When ScZr3 in P63/mmc is calculated with r²SCAN, the mass density is 5.61 g/cm³, the energy of cohesion is 5.28 eV atom⁻¹ and the D(EF) is 0.70 per eV per atom.
We ran r2SCAN+rVV10 on TmAg2SbS4 in C2 and found that its mass density is 6.07 g/cm³ and its ΔE vs. competing phases is 37 meV atom⁻¹.
We ran r2SCAN+rVV10 on Ba1 Sb2 V2 in #139 and found that its mass density is 5.83 g/cm³, its ΔE vs. competing phases is 139 meV atom⁻¹, its energy of cohesion is 4.07 eV atom⁻¹ and its D(EF) is 0.44 per eV per atom.
We ran r²SCAN on barium diazide (Ba(N3)2) in #12 and found that its mass density is 3.01 g/cm³, its ΔE vs. competing phases is 82 meV atom⁻¹ and its energy of cohesion is 4.61 eV atom⁻¹. When Ba(N3)2 (P21/m) is measured, the density is 3.22 g/cm³.
When B1 Pa2 Rh6 in #123 is calculated with r²SCAN, the mass density is 13.07 g/cm³, the ΔE vs. competing phases is 31 meV atom⁻¹, the energy of cohesion is 6.68 eV atom⁻¹ and the D(EF) is 0.52 per eV per atom.
We ran r²SCAN on Cs2NaMoF6 in Fm-3m and found that its mass density is 4.81 g/cm³, its ΔE vs. competing phases is -57 meV atom⁻¹ and its energy of cohesion is 4.28 eV atom⁻¹.
We ran r²SCAN on SrBe2P2 in P-3m1 and found that its mass density is 3.19 g/cm³, its ΔE vs. competing phases is 39 meV atom⁻¹ and its energy of cohesion is 4.03 eV atom⁻¹.
We ran GGA-PBE on caustic soda (NaOH) in #87 and found that its mass density is 1.51 g/cm³, its ΔE vs. competing phases is 23 meV atom⁻¹ and its energy of cohesion is 3.46 eV atom⁻¹. As measured, NaOH (Cmcm) has a density of 2.03 g/cm³ and a cohesive energy of 999.75 kJ/mol (enthalpy of atomisation at 298.15 K).